DFT results

Crystal, Symmetry, Theory, Result
Ac(BH4)3, Fm-3c, DFT-r2SCAN, volume of the conventional unit cell (128 atoms) 1757 Å³
ScIr2Ga, Fm-3m, r²SCAN+rVV10, volume of the conventional unit cell (Z = 4) 237.6 Å³; volume per atom 14.85 Å³